We ran r2SCAN on Cu2HgO4 (P21/c) and found that its net magnetic moment μ is 0.00 μB per atom.
We ran r2SCAN+U on CaFe2O4-type NaTi2O4 and found that its net magnetic moment μ is 0.14 μB per atom.
We ran PBEsol on a (11-20) slab of Cr2TaNbC4 (chromium tantalum niobium carbide) (R-3m, no. 166) (6.1 Å slab) and found that its net magnetic moment μ is 0.06 μB per atom.
We ran r2SCAN on Mg3HfNi4 intermetallic (P4/mmm, no. 123) and found that its net magnetic moment μ is 0.00 μB per atom.
When tantalum oxide dichloride (C2/m, no. 12) is calculated with r2SCAN+rVV10, the net magnetic moment μ is 0.00 μB per atom.
When NpTa2N4 (neptunium tantalum nitride) (Cmcm, no. 63) is calculated with r2SCAN, the net magnetic moment μ is 0.00 μB per atom.
We ran r2SCAN+U+rVV10 on VN2F4 (P2/m, no. 10) and found that its net magnetic moment μ is 0.14 μB per atom.
We ran r2SCAN+SOC on FePd3B4 (iron palladium boride) (Pmm2, no. 25) (parallel (FM) spin order) and found that its net magnetic moment μ is 0.22 μB per atom.
When Cs3MnO3 (cesium manganese oxide) (P-1, no. 2) is calculated with r2SCAN, the net magnetic moment μ is 0.00 μB per atom.
We ran r2SCAN on 3C-BaCrO3 (remark: not the ground state) and found that its net magnetic moment μ is 0.40 μB per atom.
When HgZn2Al2 intermetallic (Immm, no. 71) is calculated with optB86b-vdW, the net magnetic moment μ is 0.00 μB per atom.
When Ba2CuPtO6 (barium copper platinum oxide) (P-3m1, no. 164) is calculated with r2SCAN+U, the net magnetic moment μ is 0.15 μB per atom.
We ran r2SCAN on MnFeSi2 (manganese iron silicide) (Fm-3m, no. 225) and found that its net magnetic moment μ is 0.12 μB per atom.
We ran r2SCAN on Co2AuAl3 intermetallic (P4/mmm, no. 123) and found that its net magnetic moment μ is 0.26 μB per atom.
We ran r2SCAN+U+rVV10 on CsZnFe2Cl8 (C2/m) and found that its net magnetic moment μ is 0.75 μB per atom.
We ran HSEsol on Sc16GaGe7Se32 (P-43m, no. 215) and found that its net magnetic moment μ is 0.00 μB per atom.
We ran r2SCAN+rVV10 on Y7PtBr12 (R-3) and found that its net magnetic moment μ is 0.05 μB per atom.
We ran r2SCAN on TiBeB (titanium beryllium boride) (P6_3/mmc, no. 194) and found that its net magnetic moment μ is 0.00 μB per atom.
We ran r2SCAN on KCaH3 (potassium calcium hydride) (Pnma, no. 62) and found that its net magnetic moment μ is 0.00 μB per atom.
We ran r2SCAN on Rb3CuPd2F9 (C2/m) and found that its net magnetic moment μ is 0.00 μB per atom.
We ran r2SCAN+D4 on Li2CdGe (lithium cadmium germanide) (Fm-3m, no. 225) and found that its net magnetic moment μ is 0.00 μB per atom.
When KLaSiSe4 (P2_1, no. 4) is calculated with r2SCAN, the net magnetic moment μ is 0.00 μB per atom.
We ran r2SCAN on Na4NbAlAs4 (sodium niobium aluminum arsenide) (I222, no. 23) and found that its net magnetic moment μ is 0.00 μB per atom.
We ran HSE06 on Ba3Cr2S6 (barium chromium sulfide) (R-3c, no. 167) and found that its net magnetic moment μ is 0.00 μB per atom.